{"formula": "tetragonal Hg₄SSe₃", "sg": "P-4m2, #115", "xc": "r²SCAN", "volume of the conventional unit cell [Å³]": 229.2, "number of formula units Z": 1, "volume per atom [Å³]": 28.65}
{"formula": "monoclinic NiCu₂Pt₆Co₃", "sg": "C2/m, #12", "xc": "r²SCAN", "cell volume V (Z = 2) [Å³]": 323.7, "volume per atom [Å³]": 13.49}
{"formula": "Sn2Pb3Si3", "sg": "Pm", "xc": "PBE", "volume of the unit cell [Å³]": 254.7, "number of atoms in the cell": 8}
{"formula": "monoclinic V₄C₂As₃P", "sg": "Pm, #6", "xc": "BEEF-vdW", "unit cell volume (10 atoms) [Å³]": 150.8}
{"formula": "orthorhombic Cs₂Hf₂Ge₃Ta₂O₁₆", "sg": "Cmm2, #35", "xc": "r2SCANh", "volume of the conventional unit cell [Å³]": 1104, "number of formula units Z": 2}
{"formula": "orthorhombic WTaN₂", "sg": "Imm2, #44", "xc": "MACE-MPA-0 (machine-learned potential)", "conventional cell volume [Å³]": 165.4, "number of atoms in the cell": 16, "volume per atom [Å³]": 10.34}
{"formula": "tetragonal TiPbO₃", "xc": "revPBE", "unit cell volume [Å³]": 73.58, "number of formula units Z": 1}
{"formula": "tetragonal Al₂W₂Ti", "sg": "P4/mbm, #127", "xc": "HSE06", "unit cell volume (10 atoms) [Å³]": 152.7}
{"formula": "rhombohedral Zr₃Te₂Se", "sg": "R32, #155", "xc": "LDA", "cell volume (hexagonal axes, Z = 3) [Å³]": 386.0}
{"formula": "B1 CdO", "xc": "MACE-MPA-0 (machine-learned potential)", "unit cell volume (8 atoms) [Å³]": 108.8}
{"formula": "rhombohedral PrCsTe₂", "sg": "R-3m, #166", "xc": "PBE", "unit cell volume (hexagonal axes, Z = 3) [Å³]": 516.0}
{"formula": "BaPtSb2", "sg": "P2/m", "xc": "optB88-vdW", "cell volume V (4 atoms) [Å³]": 118.3}
{"formula": "orthorhombic PbGeO₂", "sg": "Cmc2₁, #36", "xc": "rev-vdW-DF2", "cell volume V [Å³]": 264.8, "number of formula units Z": 4}
{"formula": "hexagonal close-packed Ir", "xc": "LDA", "unit cell volume [Å³]": 28.09, "number of atoms in the cell": 2}
{"formula": "rhombohedral Sc₂S₂Se", "sg": "R-3m, #166", "xc": "LDA", "unit-cell volume (hexagonal axes) [Å³]": 314.6, "number of atoms in the cell": 15}
{"formula": "CsRb2(BF4)F2", "sg": "P-4m2", "xc": "r²SCAN", "unit cell volume [Å³]": 218.3, "number of atoms in the cell": 10}
{"formula": "tetragonal NaEu₄Ba", "sg": "P4/mmm, #123", "xc": "r²SCAN", "unit cell volume (Z = 1) [Å³]": 275.7, "volume per atom [Å³]": 45.95}
{"formula": "monoclinic Pb₄SSe₂Te", "sg": "P2/m, #10", "xc": "PET-OMAD-S (machine-learned potential)", "unit-cell volume [Å³]": 232.5, "number of formula units Z": 1}
{"formula": "tetragonal CrHfN", "sg": "P4/nmm, #129", "xc": "SevenNet-0 (machine-learned potential)", "cell volume [Å³]": 70.91, "number of formula units Z": 2, "volume per atom [Å³]": 11.82}
{"formula": "monoclinic Pt₅S₃Se₇", "sg": "Cm, #8", "xc": "rev-vdW-DF2", "volume of the conventional unit cell [Å³]": 610.8, "number of atoms in the cell": 30, "volume per atom [Å³]": 20.36}
{"formula": "orthorhombic Zn₃Pd₅", "sg": "Cmmm, #65", "xc": "r²SCAN", "unit cell volume (Z = 2) [Å³]": 229.3}
{"formula": "tetragonal NbLaBa₂O₆", "sg": "I4/m, #87", "xc": "HSE06", "unit cell volume (20 atoms) [Å³]": 320.1}
{"formula": "RhIrSn", "sg": "Pnma", "xc": "r²SCAN", "unit cell volume (12 atoms) [Å³]": 190.7}
{"formula": "La2Pd3Al4Sn", "sg": "P-4m2", "xc": "r²SCAN", "cell volume V (Z = 1) [Å³]": 206.1}
{"formula": "rhombohedral Be₂ZnN₂", "sg": "R3m, #160", "xc": "r²SCAN", "unit cell volume (hexagonal axes) [Å³]": 122.5, "number of atoms in the cell": 15}
{"formula": "orthorhombic Cd₃MgSeTe₃", "sg": "Amm2, #38", "xc": "MACE-MPA-0 (machine-learned potential)", "volume of the unit cell [Å³]": 551.6, "number of formula units Z": 2}
{"formula": "monoclinic Al₅Zn₂Ag₅", "sg": "C2/m, #12", "xc": "r²SCAN", "cell volume V (Z = 2) [Å³]": 385.9}
{"formula": "tetragonal AlRh₂Mo", "sg": "P4/mmm, #123", "xc": "PBEsol", "cell volume [Å³]": 54.82, "number of formula units Z": 1, "volume per atom [Å³]": 13.70}
{"formula": "hexagonal MoSi₂", "sg": "P6₂22, #180", "xc": "PBE", "cell volume V (18 atoms) [Å³]": 244.1}
{"formula": "hexagonal AlTm₂C", "sg": "P6₃/mmc, #194", "xc": "r²SCAN", "volume of the conventional unit cell (8 atoms) [Å³]": 166.0}
{"formula": "orthorhombic Ac₂HPO₂", "sg": "Imm2, #44", "xc": "r2SCAN+D4", "conventional cell volume (Z = 2) [Å³]": 227.9}
{"formula": "CuAl5", "sg": "C2/m", "xc": "PET-OMAD-S (machine-learned potential)", "conventional cell volume (12 atoms) [Å³]": 182.4, "volume per atom [Å³]": 15.20}